Calculated properties

Crystal & Symmetry & System & Method & Remark & Result \\
\hline
CaYAgSe3 & No. 11 & mobile electrons & r2SCAN + spin-orbit coupling & The undoped crystal's own electrons and holes change the coefficient by 10 μV/K or more up to 10¹⁸ per cm³ at 900 K, and the second set's often at heavier doping and lower temperature too. Those values hang on the gap, and on giving electrons and holes the same relaxation time. r2SCAN usually makes a gap too narrow. HSE06 gives these bands a gap of 1.52 eV & (PF/τ)_max (300 K) 3.9 ×10¹⁰ W/(m K² s); (PF/τ)_max (600 K) 11 ×10¹⁰ W/(m K² s); (PF/τ)_max (900 K) 18 ×10¹⁰ W/(m K² s) \\
HoRh(110) (Pm-3m)/Ni2In3(10-10) (P-3m1) interface & - & - & r2SCAN+rVV10 & - & work of interfacial separation 2.44 J/m^2; shortest film–substrate distance 2.48 Å; Φ(HoRh) − Φ(Ni2In3) -0.555 eV \\
NbPd2Au & Pmmn & - & r2SCAN & - & density of states at the Fermi level 0.61 per eV per atom \\
La5B2N6 & No. 12 & - & r2SCAN & - & reflectivity at 450 nm 25 %; reflectivity at 550 nm 23 %; reflectivity at 633 nm 21 %; reflectivity at 650 nm 22 % \\
C10H10N2O8S2Zn & P-1 & - & r2SCAN+rVV10 & - & heat of formation -0.58 eV atom⁻¹ \\
La2Pd6Sn & P-3m1 & - & r2SCAN & - & imaginary part of the interband dielectric function at 3 eV 13; imaginary part of the interband dielectric function at 5 eV 7.9 \\
KCuS & No. 194 & neutral copper-on-sulfur antisite defect, 24-atom supercell & HSE06 & - & calculated width of the largest electronic gap close to EF 0.865 eV; calculated E_gap (HOMO-LUMO) 0.000 eV \\
RuIr4Ga5 & No. 123 & - & r2SCAN & - & density of states at the Fermi level with spin-orbit coupling 0.18 per eV per atom \\
InAlPSb & No. 160 & +1.2% [1-100] uniaxial strain & PBEsol & doubtful: differences from other cells or methods may come from unequal k-meshes, smearings or other settings & lowest ω_opt(Γ) (< 0 if imaginary) 30.14 1/cm \\
MnF4 & No. 88 & - & r2SCAN+U & - & E_above_hull 0.0 meV per atom; theoretical density 3.61 g cm⁻³ \\
CuInSnSe4(001) & No. 82 & - & r2SCAN & - & surface energy σ 0.48 J/m^2 \\
TbDyAg2S4 & Cmm2 & - & r2SCAN & 4f levels left out & calculated smallest direct gap 1.63 eV \\
Zr3InN & No. 2 & - & r2SCAN & - & Zr 4d partial density of states at the Fermi level per eV per Zr atom 0.65; In 5s partial density of states at the Fermi level per eV per In atom 0.015; In 5p partial density of states at the Fermi level per eV per In atom 0.13; N 2p partial density of states at the Fermi level per eV per N atom 0.061 \\
ZrCu4Al & F-43m & - & r2SCAN & - & heat of formation -0.20 eV atom⁻¹ \\
Na2Pd(SeO4)2 & No. 2 & - & r2SCAN & - & shear modulus 13.8 GPa; Young's modulus 36.1 GPa; lateral contraction ratio ν 0.31; theoretical density 3.76 g cm⁻³; bulk modulus (K) 29.4 GPa; universal anisotropy index A^U 1.3 \\
GdBrF2 & No. 166 & - & r2SCAN+rVV10 & - & E_above_hull 0.0 meV per atom; cohesive energy (E_coh) 5.59 eV atom⁻¹; theoretical density 6.34 g cm⁻³ \\
Fr2LiAsO4 & No. 36 & - & r2SCAN & - & E_above_hull 0.0 meV per atom; theoretical density 6.19 g cm⁻³; formation enthalpy with spin-orbit coupling -1.894 eV atom⁻¹ \\
YAl2Si2 & No. 164 & - & r2SCAN & - & bulk resistivity times mean free path along the axis where the product is largest 105 ×10⁻¹⁶ Ω m² \\
Sr3NiO4 & No. 167 & - & PBEsol+DMFT & - & max. long-lived d moment (PM state) 1.871 μ_B; highest instantaneous on-site magnetic moment of the d electrons 1.915 μ_B \\
MgMnTe2 & P-4m2 & - & r2SCAN & - & theoretical density 4.26 g cm⁻³; E_compound − E_competing phases 14 meV per atom; cohesive energy (E_coh) 3.19 eV atom⁻¹ \\
Rb2Mg5As4 & No. 63 & copper dopant on a magnesium site, at (x, y, z) = (0.14, 0.37, 0.25), Wyckoff 8g & r2SCAN+rVV10 with HSE06 band edges & further charges may be stable & number of unpaired spins in charge state 0 1; number of unpaired spins in charge state -1 0.00 \\
Na4AuHCl2 & P2/m & - & PBEsol & doubtful & mh* (harmonic average over directions) 0.452 m0 \\
La2CuGaSe5 & Cmc21 & Ga on Cu's site & r2SCAN+rVV10 with HSE06 band edges & further charges may be stable & number of unpaired spins in charge state +2 0.00; number of unpaired spins in charge state +1 1; number of unpaired spins in charge state 0 0.00 \\
AsTeSe3 & No. 11 & - & r2SCAN+rVV10 & - & unscreened free-electron (Drude) plasma energy 2.11 eV; smallest principal Drude plasma energy ħω_p 0.66 eV; lowest-energy plasmon 6.39 eV; fraction of incident sunlight absorbed by an opaque specimen 46 %; light transmittance τv of a 10 nm layer 17 %; spectral width of the hyperbolic regime 0.03 eV \\
LaSe contact on Si(001) & - & - & r2SCAN & - & energy per unit interface area 0.88 J/m^2 \\
Ba4Nb4O11 & P4/mmm & - & r2SCAN & - & per-atom electron population of the occupied Ba(5p) states 5.9; normalized first moment of the occupied Ba 5p projected density of states about EF -13.87 eV; per-atom electron population of the occupied Nb(4d) states 3.1; normalized first moment of the occupied Nb 4d projected density of states about EF -4.54 eV; per-atom electron population of the occupied O(2p) states 5.0; normalized first moment of the occupied O 2p projected density of states about EF -5.70 eV \\
antifluorite Na2Se & Fm-3m & on the r2SCAN+rVV10 structure & an optimally tuned hybrid with spin-orbit coupling & - & calculated smallest direct gap 4.36 eV \\
CeOs2B2 & No. 70 & - & r2SCAN & - & density of states at the Fermi level with spin-orbit coupling 0.88 per eV per atom \\
LiPbSb & F-43m & - & LDA & - & heat of formation -0.16 eV atom⁻¹ \\
Ag3Pt4Zn & No. 139 & - & PBEsol & - & calculated electronic band gap 0.00 eV \\
AuZn contact on SiGe(110) & - & - & r2SCAN with HSE06 band edges & this method failed its lab check & electron barrier height 0.84 eV; hole barrier height 0.20 eV \\
Li6MnBr8 & No. 225 & - & r2SCAN+U & - & V/N 22.2 Å³ per atom \\